DFT results

Calculations on Ac6IrI10 (P-1, triclinic) with r2SCAN+rVV10 yield a volume of the conventional unit cell of 773.7 Å³, a number of atoms in the cell of 17 and a volume per atom of 45.51 Å³.
With MS1, we obtain for U2Hf (P6/mmm, hexagonal) a volume of the conventional unit cell of 57.68 Å³, a number of atoms in the cell of 3 and a volume per atom of 19.23 Å³.
Calculations on CaMg2Te3 (C2/m, monoclinic) with PET-OMAD-S (machine-learned potential) yield a volume of the conventional unit cell of 328.8 Å³, a number of atoms in the cell of 12 and a volume per atom of 27.40 Å³.
With r²SCAN, we obtain for YbFe4Sb12 skutterudite a volume of the conventional unit cell (34 atoms) of 775.2 Å³.
With LDA, we obtain for RuCuAl (F-43m) a volume of the conventional unit cell (12 atoms) of 171.9 Å³.
Calculations on Ti5SnSi2 (I4/mcm, tetragonal) with PET-OMat-S (machine-learned potential) yield a volume of the conventional unit cell (32 atoms) of 535.1 Å³ and a volume per atom of 16.72 Å³.
With HISS, we obtain for ordered Mg0.25Cd0.25Hg0.5S (Cm, monoclinic) a volume of the conventional unit cell (16 atoms) of 393.0 Å³.
With PET-OMat-S (machine-learned potential), we obtain for ZrIn8 (I4/mmm, tetragonal) a volume of the conventional unit cell of 460.1 Å³, a number of atoms in the cell of 18 and a volume per atom of 25.56 Å³.
Calculations on Si5C2Ge2Sn (R3m, rhombohedral) with PBEsol yield a volume of the conventional unit cell (hexagonal axes) of 513.2 Å³ and a number of formula units Z of 3.
With r²SCAN, we obtain for Zr5GeTa2C2 (I4/mmm, tetragonal) a volume of the conventional unit cell (20 atoms) of 359.7 Å³.
With HSE06+D3, we obtain for CdInAsS (R3m, rhombohedral) a volume of the conventional unit cell (hexagonal axes, 12 atoms) of 312.0 Å³.
Calculations on GdReO4Cl2 (C2/m, monoclinic) with r²SCAN yield a volume of the conventional unit cell of 756.2 Å³ and a number of atoms in the cell of 32.
With PBEsol, we obtain for Cu2Co2Al7 (C2/m) a volume of the conventional unit cell of 293.2 Å³ and a number of atoms in the cell of 22.
With PBEsol, we obtain for NbVRu3Sn2 (R3m, rhombohedral) a volume of the conventional unit cell (hexagonal axes, 21 atoms) of 347.4 Å³.
With PBEsol, we obtain for NiRh2Ga3 (P4/mmm, tetragonal) a volume of the conventional unit cell of 77.60 Å³ and a number of formula units Z of 1.
Calculations on half-Heusler LiMgSb (F-43m) with r2SCAN+rVV10 yield a volume of the conventional unit cell of 289.1 Å³, a number of formula units Z of 4 and a volume per atom of 24.09 Å³.
Calculations on CZTSe (Cu2ZnSnSe4) (I-42m, tetragonal) with PBEsol yield a volume of the conventional unit cell of 363.6 Å³, a number of atoms in the cell of 16 and a volume per atom of 22.73 Å³.
With LDA, we obtain for Al3P2As (P3m1, trigonal) a volume of the conventional unit cell of 124.5 Å³ and a number of formula units Z of 1.
Calculations on Bi2RuNiO6 (P4/mmm) with PBEsol (remark: doubtful) yield a volume of the conventional unit cell of 116.0 Å³ and a number of formula units Z of 1.
With MACE-MPA-0 (machine-learned potential), we obtain for Na2BeSiO4 (Pc, monoclinic) a volume of the conventional unit cell (16 atoms) of 177.9 Å³.
Calculations on potassium difluoroiodate (KIO2F2) (Pca21, orthorhombic) with r²SCAN yield a volume of the conventional unit cell (24 atoms) of 419.3 Å³.
With LDA, we obtain for SiSn (Pmm2, orthorhombic) a volume of the conventional unit cell of 308.0 Å³ and a number of formula units Z of 6.
Calculations on MoN (P63/mmc) with PBE yield a volume of the conventional unit cell (Z = 4) of 80.56 Å³.
With r2SCANh, we obtain for ZrRhSb (P63/mmc, hexagonal) a volume of the conventional unit cell of 110.8 Å³ and a number of formula units Z of 2.
Calculations on MgZnO2 (P3m1) with SevenNet-l3i5 (machine-learned potential) yield a volume of the conventional unit cell of 98.56 Å³, a number of formula units Z of 2 and a volume per atom of 12.32 Å³.
Calculations on B2NP (P3m1, trigonal) with PBEsol yield a volume of the conventional unit cell of 34.77 Å³ and a number of atoms in the cell of 4.
With optB88-vdW, we obtain for TiSSe (P2/m, monoclinic) a volume of the conventional unit cell (Z = 2) of 124.7 Å³.
With r²SCAN, we obtain for PtAuIn (Pmc21, orthorhombic) a volume of the conventional unit cell (Z = 4) of 251.0 Å³.
With r²SCAN, we obtain for AuGaO2 (P63/mmc, hexagonal) a volume of the conventional unit cell (Z = 2) of 96.24 Å³.
With rVV10, we obtain for ZrTi2S5Se (Cm, monoclinic) a volume of the conventional unit cell (18 atoms) of 385.5 Å³.
Calculations on FrPbF3 (R3c, rhombohedral) with PET-MAD-S 1.6 (machine-learned potential) (remark: doubtful) yield a volume of the conventional unit cell (hexagonal axes, 30 atoms) of 685.9 Å³.
With HISS+SOC, we obtain for ZnAl2SeTe3 (P1) a volume of the conventional unit cell of 203.2 Å³ and a number of formula units Z of 1.